Computed values

Rb$_2$Li$_2$ThO$_4$ (C2/m), (010)-plane biaxial strain: +0.75% by PBEsol -> computed lowest direct band-gap energy E$_{dir}$ 3.648 eV
AgAlSiSe4 (I-4), -2% uniaxial strain along [001] by HISS -> computed lowest direct band-gap energy E$_{dir}$ 3.711 eV
CdBi$_2$O$_6$ (P$\bar{3}$1m) by HSE06 -> computed lowest direct band-gap energy E$_{dir}$ 1.515 eV
AlB$_2$N$_3$ (P6$_3$mc), (0001)-plane biaxial strain: -0.5% by HSE06 -> computed lowest direct band-gap energy E$_{dir}$ 6.578 eV
AlSiO$_3$ (P$\bar{3}$1m), +2% [1$\bar{1}$00] uniaxial strain by r2SCAN -> computed lowest direct band-gap energy E$_{dir}$ 6.172 eV
ZrSeTe (P2$_1$/m), freestanding sheet, thickness of 2 layers by r2SCAN+D3(BJ) (remark: doubtful: the gap is so narrow that the bands may be crossed or inverted) -> computed lowest direct band-gap energy E$_{dir}$ 0.228 eV
4H-ZnS, +2.4% [11$\bar{2}$0] uniaxial strain by LDA -> computed lowest direct band-gap energy E$_{dir}$ 2.298 eV; vs measured: unstrained ZnS (4H, P63mc): band gap = 3.85 eV
BaZrTi$_2$O$_7$ (C2) by HSE06 -> computed lowest direct band-gap energy E$_{dir}$ 5.547 eV
Mg$_5$Se$_4$Te (100) (I$\bar{4}$m2), t$_{film}$ = 6.4 Å by HSE12s -> computed lowest direct band-gap energy E$_{dir}$ 2.851 eV
tetrarooseveltite (BiAsO$_4$), (110) biaxial strain, ε$_∥$ = -1.5%, ε$_⊥$ = 0 by PBEsol -> computed lowest direct band-gap energy E$_{dir}$ 3.087 eV
Al$_2$AsBi (C222) by r2SCAN -> computed lowest direct band-gap energy E$_{dir}$ 0.993 eV
ThSeF$_2$ (Pmmn) by DD-r2SCANH -> computed lowest direct band-gap energy E$_{dir}$ 3.872 eV